Calculated properties

r2SCAN+rVV10 run on Ba2Sb2O2Se3 in C2/m, (20-1) surface, ending in Se over Sb, from the bulk band edges finished: VBM depth below vacuum = 4.51 eV
PBEsol run on MgLa₂Zn₃Al₄ in P-4m2 finished: lowest zone-centre optic mode frequency (negative when imaginary) = 79.69 cm⁻¹
r²SCAN run on CuHg₂AlSe₄ in I-4 finished: lowest zone-centre optic mode frequency (negative when imaginary) = 29.27 cm⁻¹, lattice thermal conductivity κ⊥ (normal to c) at 300 K = 0.919 W/mK
r²SCAN run on Sc₃Cu₂Ge₄ in C2/m finished: elastic tensor component C11 = 143 GPa, elastic tensor component C12 = 93.7 GPa, elastic tensor component C13 = 51.2 GPa, elastic tensor component C22 = 196 GPa, elastic tensor component C23 = 49.2 GPa, elastic tensor component C33 = 224 GPa
r²SCAN run on CaPt₃Al₅ in Pnma finished: calcium electric field gradient (Vzz) = -1.82 ×10²¹ V/m², EFG asymmetry (Ca) = 0.19, abs(CQ) for Ca = 1.79 MHz, maximum calcium nuclear quadrupole resonance (NQR) frequency = 0.383 MHz
PBEsol run on HfGeTe, thin (100)-oriented layer, about 10 Å thick finished: unit-cell parameter a = 3.838 angstrom, b = 8.443 angstrom, average nearest-neighbor distance ⟨dNN⟩ = 2.803 angstrom, thickness t measured between outermost atomic centres = 8.013 angstrom
r2SCAN+rVV10 run on Tl₅Se₂Cl in P4/ncc finished: Tl 6s orbital occupancy per atom = 1.8, mean energy of the filled thallium 6s states measured from the valence band edge = -5.30 eV, Tl 6p orbital occupancy per atom = 1.1, Se 4p orbital occupancy per atom = 4.5, mean energy of the filled selenium 4p states measured from the valence band edge = -2.40 eV, Cl 3p orbital occupancy per atom = 5.4
r2SCAN+D3(BJ) run on InSb₃S₆ in P2₁/m, two-dimensional (2D) nanosheet, 2 layers (remark: doubtful: the cells may differ in a second way, such as a distortion that only some of them made, so their differences needn't come from the stated change) finished: effective mass of electrons = 0.37 m0
HSE06 run on Rb₂CuCr₄O₁₄·2H₂O in P-1 finished: maximum absolute local magnetic moment on Cu (atomic-sphere integration) = 0.78 μ_B
r²SCAN run on Pb₂HfTiO₆ in R3m, (02-21) facet finished: specific surface energy = 0.99 J/m^2
r²SCAN run on K₂Ga₂As₂O in C2/m finished: electron m* (∥ b) = 0.12 m0, electron effective mass at 11° from the a axis = 0.86 m0, electron effective mass along a direction 11° from the reciprocal axis c* = 1.0 m0
r2SCAN+rVV10 run on La₄PNSe₂ in P2/m finished: absorption cross section per unit volume of a small sphere in water from 400 to 700 nm = 7.8 μm²/μm³, absorption cross section per unit volume of a small sphere in water from 700 to 1350 nm = 21 μm²/μm³
r2SCAN with spin–orbit coupling run on Cd₂ZnO₃ in Imm2, holes (remark: The undoped crystal's own electrons and holes change the coefficient by 10 μV/K or more up to 10¹⁸ per cm³ at 300 K, up to 10²⁰ at 600 K and up to 10²⁰ at 900 K, and the second set's often at heavier doping and lower temperature too. Those values, of which some even have their sign reversed, hang on the gap, and on giving electrons and holes the same relaxation time. r2SCAN usually makes a gap too narrow. HSE06 gives these bands a gap of 1.25 eV) finished: thermoelectric power at 300 K and a carrier density of 1e+18 cm⁻³ = 427 μV K⁻¹, thermoelectric power at 300 K and a carrier density of 1e+19 cm⁻³ = 451 μV K⁻¹, thermoelectric power at 300 K and a carrier density of 1e+20 cm⁻³ = 269 μV K⁻¹, thermoelectric power at 300 K and a carrier density of 1e+21 cm⁻³ = 113 μV K⁻¹
r²SCAN run on Pd₅CuIn₂ in Pbam, (010) facet finished: vacuum work function = 4.40 eV
r2SCAN+rVV10 run on Ca(111) coating on ZrO₂(001) (tetragonal zirconia structure) (remark: this method failed its lab check) finished: interfacial work of separation = 1.48 J/m^2, equilibrium contact angle = 0 degrees
r2SCAN+rVV10 run on C₆H₆BrCuNO₄ in P2₁/c finished: single-layer thickness (outermost atoms, center to center) = 12.27 angstrom, bulk layer spacing d = 8.98 angstrom, shortest interlayer contact = 2.40 angstrom
r2SCAN with HSE06 band edges run on largely disordered OsZr/a-HfO₂ interface, with 2 interfacial O atoms per nm² (remark: a learned potential made the glass; doubtful) finished: p-type Schottky barrier = 4.181 eV
r2SCAN+rVV10 run on C₃H₄KN₇O in P2₁ finished: effective electron mass at 21° to the [10−1] direction = 5.3 m0, electron m* (∥ b) = 6.2 m0, effective electron mass at 19° to the [101] direction = 8.1 m0
r²SCAN run on AgPdO₂ in P2/m finished: formation energy relative to the convex hull = 0.0 meV atom⁻¹, E_coh = 3.60 eV/atom, calculated density = 7.75 g cm⁻³
r²SCAN run on BaBiZnF₇ in P2₁/c finished: effective mass of holes at 6° to the c-axis = 6.2 m0, hole effective mass along b = 8.6 m0, effective mass of holes at 6° to the bc-plane normal = 27 m0
DD-RSH-CAM run on MgSiO₃ in Pbca, lithium replacing magnesium (LiMg), site 8c at 0.14 0.12 0.51 (remark: further charges may be stable) finished: (0/1-) CTL above the VBM = 2.96 eV, (0/1-) CTL below the CBM = 6.25 eV
r²SCAN run on BaBiO₃ in R3 finished: formation energy relative to the convex hull = 91 meV atom⁻¹, E_coh = 4.47 eV/atom, calculated density = 7.21 g cm⁻³, spin-orbit-corrected formation energy per atom = -1.808 eV/atom; vs experiment: BaBiO3 (orthorhombic): density = 7.88 g/cm³
r²SCAN run on ZrGe₂O₆ in P-31m, at 600 K finished: size of cubic forces relative to harmonic forces in per cent for classical thermal motion = 16, four-phonon percentage of the total scattering rate of heat-carrying phonons = 5, percentage of κ_lat carried by phonon coherences = 8
r2SCAN+rVV10 run on C₁₀H₁₂N₂O₂ in P2₁ finished: N 2p orbital occupancy per atom = 3.4, mean energy of the filled nitrogen 2p states measured from the valence band edge = -4.32 eV
r2SCAN+rVV10 run on FeS in Cmme finished: in-plane effective electron mass m*e,∥ = 1.4 m0, me* (DOS) = 2.7 m0, CB effective density of states at 300 K = 1.1e+20 cm⁻³, splitting between the lowest CB and the next like-spin CB = 0.29 eV, effective mass of a hole (m*h) = 1.8 m0, in-plane mh* = 1.2 m0
PET-OMat-S+D3(BJ) (machine-learned potential) run on ZrS₃ in P2₁/m, -1% uniaxial strain along [100] finished: E_strained − E_unstrained = 0.719 meV atom⁻¹, axial stress under uniaxial loading (tensile positive) = -1.165 GPa
r2SCAN+rVV10 run on Mg3(TeO3)2Cl2 in C2/m finished: mean atoms-in-molecules (AIM) basin volume for Mg = 5.3 Å³, mean atoms-in-molecules (AIM) basin volume for Te = 20.5 Å³, mean atoms-in-molecules (AIM) basin volume for Cl = 34.4 Å³, mean atoms-in-molecules (AIM) basin volume for O = 16.0 Å³
r²SCAN run on YIn2 in I41/amd finished: elastic tensor component C11 = 94.2 GPa, elastic tensor component C12 = 47.0 GPa, elastic tensor component C13 = 41.3 GPa, elastic tensor component C33 = 91.4 GPa, elastic tensor component C44 = 38.8 GPa, elastic tensor component C66 = 48.8 GPa
r²SCAN run on SrSnN2 in I-42d finished: lowest zone-centre optic mode frequency (negative when imaginary) = 113.0 cm⁻¹
r²SCAN run on Mn₂FeC in P2₁/c finished: ρλ figure of merit along the worst transport axis = 30.1 ×10⁻¹⁶ Ω m², spin polarisation of the current = 29 %
r²SCAN run on ZnGa₇ in Fm-3m finished: interband part of Im ε(ω) at a photon energy of 3 eV = 4.1, interband part of Im ε(ω) at a photon energy of 5 eV = 0.86
r2SCAN with spin–orbit coupling run on C6H4F2O in P212121 finished: valence-band spin splitting = 0.00 meV, conduction band spin-splitting energy = 0.00 meV